{"formula": "CSi2", "sg": "Fddd", "xc": "GGA-PBEsol", "cell volume V (Z = 8) [Å³]": 309.1}
{"formula": "indium gallium antimonide (In3GaSb4)", "sg": "P-43m", "xc": "GGA-PBE", "volume of the conventional unit cell (8 atoms) [Å³]": 278.6}
{"formula": "Au5In", "sg": "P-62m", "xc": "PET-MAD-S 1.6 (machine-learned potential)", "unit cell volume [Å³]": 110.5, "number of atoms in the cell": 6}
{"formula": "lithium indate (LiInO2)", "sg": "P63/mmc", "xc": "GGA-PBE", "conventional cell volume (Z = 2) [Å³]": 111.2, "volume per atom [Å³]": 13.90}
{"formula": "K2PtS15", "sg": "Cc", "xc": "r2SCAN+rVV10", "volume of the conventional unit cell (Z = 4) [Å³]": 1791}
{"formula": "aluminium sulphide (Al2S3)", "sg": "I41md", "xc": "r²SCAN", "volume of the conventional unit cell (Z = 4) [Å³]": 478.9}
{"formula": "CoCu4Sn", "sg": "F-43m", "xc": "HSEsol", "remark": "not the ground state", "cell volume [Å³]": 321.7, "number of formula units Z": 4}
{"formula": "InB4N5", "sg": "Imm2", "xc": "GGA-PBEsol", "volume of the conventional unit cell (20 atoms) [Å³]": 146.1}
{"formula": "KSbCuO3", "sg": "Imm2", "xc": "SevenNet-0 (machine-learned potential)", "volume of the conventional unit cell [Å³]": 169.0, "number of atoms in the cell": 12}
{"formula": "NaTl-type LiZn", "sg": "Fd-3m", "xc": "GGA-PBEsol", "volume of the conventional unit cell [Å³]": 224.0, "number of atoms in the cell": 16, "volume per atom [Å³]": 14.00}
{"formula": "Lu2Bi2O5Se", "sg": "I-4m2", "xc": "HSE06+D3", "volume of the conventional unit cell [Å³]": 319.0, "number of formula units Z": 2}
{"formula": "MgCd4ZnSeS5", "sg": "Pm", "xc": "MACE-MPA-0 (machine-learned potential)", "cell volume V (12 atoms) [Å³]": 303.8}
{"formula": "barium cobalt sulfide (Ba2Co3S5)", "sg": "Cmmm", "xc": "r²SCAN", "remark": "not the ground state", "cell volume V [Å³]": 481.2, "number of atoms in the cell": 20}
{"formula": "iridium germanide (IrGe)", "sg": "Pnma", "xc": "HSE", "unit cell volume (8 atoms) [Å³]": 122.6}
{"formula": "PbTi2SnO6", "sg": "P4/mmm", "xc": "SCAN", "cell volume V (10 atoms) [Å³]": 120.0}
{"formula": "hafnium molybdenum niobium germanide (HfMoNb2Ge2)", "sg": "I4mm", "xc": "r2SCAN+SOC", "volume of the unit cell (12 atoms) [Å³]": 208.2}